{"formula": "La2PbSnS6", "sg": "I4/m", "xc": "MACE-MPA-0 (machine-learned potential)", "cell volume V (20 atoms) [Å³]": 515.6}
{"formula": "Sc3V2Pt3", "sg": "P63/mcm", "xc": "r2SCAN", "cell volume V [Å³]": 282.2, "number of atoms in the cell": 16, "volume per atom [Å³]": 17.64}